Calculated properties

formula  space group  system  theory  remark  result
CuAu-ordered copper indium diselenide  -  -  r2SCAN+SOC  The undoped crystal's own electrons and holes change the coefficient by 10 μV/K or more up to 10¹⁹ per cm³ at 300 K, up to 10²⁰ at 600 K and up to 10²⁰ at 900 K, and the second set's often at heavier doping and lower temperature too. Those values, of which some even have their sign reversed, hang on the gap, and on giving electrons and holes the same relaxation time. r2SCAN usually makes a gap too narrow  σa/τ (undoped, 300 K) 0.44 ×10¹⁸ per Ω m s; σa/τ (undoped, 600 K) 1.3 ×10¹⁸ per Ω m s; σa/τ (undoped, 900 K) 2.7 ×10¹⁸ per Ω m s; intrinsic σ/τ along c at room temperature 0.49 ×10¹⁸ per Ω m s; intrinsic σ/τ along c at 600 K 1.5 ×10¹⁸ per Ω m s; intrinsic σ/τ along c at 900 K 3.0 ×10¹⁸ per Ω m s
K3Na3N2O8  Pbcn  -  r2SCAN  -  E_form -1.17 eV atom⁻¹
C9H13ClN2O2  P-1, no. 2  -  HSE06  -  calculated smallest direct gap 2.75 eV; calculated band-gap energy (incl. SOC) 2.64 eV
Sc4Ni2Pd  R-3m, no. 166  -  r2SCAN  -  Pd NQCC (absolute value) 6.20 MHz; Pd NQR frequency ν_NQR (highest line) 1.86 MHz
BaLaCuSe3  Cmcm, no. 63  -  HSE06+SOC  -  Seebeck tensor component Saa at 900 K without doping -585 μV/K; intrinsic Seebeck coefficient along the b axis at 900 K -340 μV/K; Seebeck coefficient along c at zero doping and T = 900 K -280 μV/K
Li2NiO3  C2/m  at 300 K  r2SCAN+U  -  frequency ω at which the normalized cumulative κL of 100 nm grains reaches 50% 150 1/cm; frequency ω at which the normalized cumulative κL of 100 nm grains reaches 90% 366 1/cm
(011)-oriented Y6HfTcSi8O28 surface  P1, no. 1  -  r2SCAN  may be polar  surface formation energy 1.19 J/m^2
polar orthorhombic hafnia-structured ZrO2(100) with an In(101) overlayer  -  -  r2SCAN+rVV10 with HSE06 band edges  -  electron barrier height 1.33 eV
Bi2CrO6  Aea2  -  r2SCAN  signs depend on the cell's orientation  electronic contribution to the Pockels coefficient r33 -0.87 pm/V; electronic contribution to the Pockels coefficient r51 -0.02 pm/V; electronic contribution to the Pockels coefficient r13 -0.02 pm/V; electronic contribution to the Pockels coefficient r23 -0.64 pm/V; electronic contribution to the Pockels coefficient r42 -0.70 pm/V
Sn5Ge5Si2  Pm, no. 6  C_Ge (next to 2 Ge and 2 Sn), 1 of 10 replaced  mBEEF  -  density of electronic states g(E) within roughly 0.4 eV on either side of the Fermi level 0.107 states/eV per atom
NiSn  P63/mmc, no. 194  under uniaxial strain of +1.5% in the [0001] direction  r2SCAN  without LO-TO splitting  highest phonon wavenumber at q = 0 (without LO–TO splitting) 245 1/cm
P213 CoSi(100) on Pnma BaBr2(100)  -  -  r2SCAN+rVV10  -  d_min (film–substrate) 2.41 Å; interface dipole Δ -0.143 eV